Calculated properties

| compound | symmetry | case | experimental value | method | remark | result |
|---|---|---|---|---|---|---|
| tetragonal ScInN₂ | P4/nmm, #129 | - | - | DFT-PBEsol | - | formation energy -0.94 eV/atom |
| monoclinic ZrSi₂O₆ | C2/c, #15 | - | - | DFT (r2SCAN) | - | depth of the self-trapped hole's level 2.42 eV; hole self-trapping energy 0.85 eV |
| monoclinic CuTeSeCl | P2₁/c, #14 | - | - | r2SCAN+rVV10 | - | highest phonon frequency 249 cm-1; highest longitudinal phonon frequency at gamma 247 cm-1; mean phonon frequency 136 cm-1; Debye temperature of the mean phonon frequency 260 K; widest phonon gap 13 cm-1; zero point energy 25.2 meV/atom |
| beta-Si₃N₄ | - | Al_{Si}-O_{N} complex | - | hybrid DFT (HSE06) | the host may rearrange around Al_Si–O_N(-2); the host may rearrange around O_N(-1) | binding energy (positive if they attract) (Al_Si(-1) + O_N(-1) → Al_Si–O_N(-2)) -0.24 eV |
| monoclinic Hf₄MoS | C2/m, #12 | - | - | DFT (r2SCAN) | - | mean Bader charge (Hf) 0.86 e; mean Bader charge (Mo) -1.70 e; mean Bader charge (S) -1.73 e |
| trigonal ZnFe₂O₄ | P3m1, #156 | - | ZnFe2O4 (franklinite, Fd-3m): refractive index = 2.36 (at 671 nm, approximate, Li light, natural mineral) | r2SCAN+U shifted to the HSE06 gap | - | refractive index at long wavelengths 2.16; electronic permittivity 4.65; refractive index at 589 nm 2.26; birefringence at long wavelengths 0.005; birefringence at 589 nm 0.004; onset of direct absorption at 1 per μm 3.15 eV |
| orthorhombic RhGaS | Pmn2₁, #31 | under uniaxial strain of +1% in the [010] direction | - | DFT (r2SCAN) | - | lowest optical phonon at the zone centre (negative if imaginary) 85.60 cm⁻¹ |
| B11 TiAg | - | Ag 3d5/2 core-level photoemission | - | hybrid DFT (HSE06) | - | binding energy from the Fermi level 366.48 eV |
| ScMg2Rh4In | P4/mmm | - | - | DFT (r2SCAN) | - | bulk modulus 147 GPa |
| Ag5Au4Zn | P-1 | - | - | DFT (r2SCAN) | - | nearest neighbours (Au–Au) 2.82 Å; nearest neighbours (Au–Zn) 2.83 Å; nearest neighbours (Ag–Ag) 2.84 Å; nearest neighbours (Ag–Au) 2.84 Å |
| CsSmCdTe3 | Cmcm | - | density = 5.689 g/cm³ (orthorhombic, X-ray density) | r2SCAN+rVV10 | 4f levels left out | energy above hull 0.0 meV/atom; density 5.71 g/cm³; formation energy with spin-orbit coupling -1.305 eV/atom |
| MgO₂H₂(0001)/cubic GaN(111)A heterostructure | - | - | - | r2SCAN+rVV10 with HSE06 band edges | - | valence offset (film less substrate) -2.80 eV; conduction offset (film less substrate) 0.743 eV |
| monoclinic Ba₃In₂Sn₄ | C2/m, #12 | - | - | DFT (r2SCAN) | - | volume 34.6 Å³/atom |
| P2/c ZnWO4(010) on Ibam Ba2ZnAs2(010) | - | - | - | r2SCAN+rVV10 | - | work of separation 0.961 J/m²; shortest distance across 2.49 Å; interface dipole 2.13 eV |
| orthorhombic YMgInSe₃ | Cmcm, #63 | - | - | r2SCAN+rVV10 | - | mean Bader charge (Y) 1.95 e; mean Bader charge (Mg) 1.63 e; mean Bader charge (In) 0.66 e; mean Bader charge (Se) -1.41 e |
| monoclinic RbC₂O₂ | C2/m, #12 | - | - | DFT (r2SCAN) | - | elastic constant (C44) 11.9 GPa; elastic constant (C55) 9.5 GPa; elastic constant (C66) 6.7 GPa; elastic constant (C15) -8.5 GPa; elastic constant (C25) -3.2 GPa; elastic constant (C35) -5.2 GPa |
| cubic Pt₂CuGa | Fm-3m, #225 | - | - | LDA (VWN) | - | density of states within about 0.2 eV of the Fermi level 0.474 states/eV per atom; mean Fermi velocity 6.299 10⁵ m/s |
| orthorhombic MgAlBO₄ | Pnma, #62 | temperature: 300 | - | Boltzmann equation in PET-MAD, on a structure that the potential relaxed and DFT didn't | - | share of the lattice thermal conductivity that is tunnelling between modes at 300 K by the Boltzmann equation in a learned potential 2.95 %; share of the heat-carrying phonons' scattering that is by four-phonon collisions at 300 K by the Boltzmann equation in a learned potential 3.1 %; free path beyond which half of the heat is carried at 300 K by the Boltzmann equation in a learned potential 39.1 nm; lattice thermal conductivity along a at 300 K by the Boltzmann equation in a learned potential 21.83 W/(m K); lattice thermal conductivity along b at 300 K by the Boltzmann equation in a learned potential 11.68 W/(m K); lattice thermal conductivity along c at 300 K by the Boltzmann equation in a learned potential 21.02 W/(m K) |
| NbPd14Au | P4/mmm | - | - | DFT (r2SCAN) | - | plasma frequency 3.91 eV; rms Fermi velocity 3.37 ×10⁵ m/s; resistivity times mean free path 12.8 ×10⁻¹⁶ Ω m²; lowest plasma frequency 3.31 eV; highest plasma frequency 4.18 eV; resistivity times mean free path along best axis 11.9 ×10⁻¹⁶ Ω m² |
| NiFeBr6 | C2/m | - | - | r2SCAN+U+rVV10 | - | formation energy -0.45 eV/atom |
| orthorhombic Sr₂AlGe₃ | Pnma, #62 | - | - | DFT (r2SCAN) | - | elastic constant (C44) 35.4 GPa; elastic constant (C55) 37.0 GPa; elastic constant (C66) 34.9 GPa |
| orthorhombic Ti₅Al₃ | Cmmm, #65 | - | - | DFT (r2SCAN) | - | nearest neighbours (Al–Al) 2.77 Å; nearest neighbours (Ti–Ti) 2.80 Å |
| LuSc(BO3)2 | R-3 | - | - | DFT (r2SCAN) | - | volume 10.6 Å³/atom |
| rhombohedral Ca₃La₅Te₈ | R-3m, #166 | - | - | r2SCAN+rVV10 | - | states at Fermi level with spin-orbit coupling 0.47 per eV per atom |
| tetragonal GdFe₂Ge₂ | I4/mmm, #139 | - | - | DFT (r2SCAN) | - | absorption of a small sphere in water (400 to 700 nm) 18 μm²/μm³; absorption of a small sphere in water (700 to 1350 nm) 5.6 μm²/μm³ |
| YZnF5 | C2/c | - | - | DFT (r2SCAN) | - | electronic permittivity 2.21; ionic permittivity 5.92; refractive index 1.49; birefringence 0.019; reflectance below the gap 0.038; electronic polarisability 6.95 Å³ per formula unit |
| tetragonal Pd₅InSe | P4/mmm, #123 | (100) facet, terminated by a half layer of Pd₂In over Pd₃Se | - | DFT (r2SCAN) | - | outer atoms move out from slab middle (Pd) -0.17 Å; outer atoms move out from slab middle (In) -0.11 Å |
| a-Si–C–N–H (64 at.% Si, 10 at.% C, 18 at.% N and 8 at.% H, density 2.535 g/cm³) | - | - | - | r2SCAN+rVV10 | a learned potential made the glass; this method failed its lab check; its conductivities tend to be low | Allen-Feldman thermal conductivity at 300 K 0.813 W/(m K); thermal diffusivity at 300 K 0.431 mm²/s |
| tetragonal MgAuZn₂ | I-4m2, #119 | - | - | DFT (r2SCAN) | - | resistivity times mean free path along worst axis 12.2 ×10⁻¹⁶ Ω m² |
| WRu8 | I4/mmm | - | - | hybrid DFT (HSE06) | - | density of states within about 0.2 eV of the Fermi level 0.895 states/eV per atom |
| Bi2O2(C4O4) | C2/m | - | - | DFT (r2SCAN) | - | r2SCAN gap without the coupling 2.45 eV |
| Mg2MnI3Br3 | P1 | - | - | rVV10 | doubtful | hole mass (harmonic mean over directions) 0.852 m_e |